DFT results

formula  symmetry  case  theory  remark  result
Cu$_2$In$_2$Se$_3$S  C2  H interstitial defect ($\mathrm{H_{i}}$), in the growth that favours it most  r²SCAN with HSE06 band edges  -  defect formation energy of the +1 charge state for E$_F$ at the valence band edge 0.95 eV; defect formation energy of the 0 charge state for E$_F$ at the valence band edge 1.83 eV; defect formation energy of the -1 charge state for E$_F$ at the valence band edge 2.89 eV
Cu$_2$ZnSiSe$_2$S$_2$  C2  P atom occupying a Si lattice site (PSi), in the growth that favours it most  r²SCAN with HSE06 band edges  -  defect formation energy of the +1 charge state for E$_F$ at the valence band edge 1.29 eV; defect formation energy of the 0 charge state for E$_F$ at the valence band edge 2.48 eV; defect formation energy of the -1 charge state for E$_F$ at the valence band edge 3.94 eV; defect formation energy of the -2 charge state for E$_F$ at the valence band edge 6.25 eV; defect formation energy of the -3 charge state for E$_F$ at the valence band edge 8.88 eV
Na$_3$Cd$_2$AsO$_6$  C2/m  In atom occupying a Cd lattice site (InCd), in the growth that favours it most  r²SCAN with HSE06 band edges  further charges may be stable  defect formation energy of the +1 charge state for E$_F$ at the valence band edge -2.08 eV; defect formation energy of the -1 charge state for E$_F$ at the valence band edge 3.97 eV
CuNbO$_3$  P2$_1$/c  Cu vacancy defect (VCu), in the growth that favours it most  r²SCAN with HSE06 band edges  further charges may be stable  defect formation energy of the -1 charge state for E$_F$ at the valence band edge 0.70 eV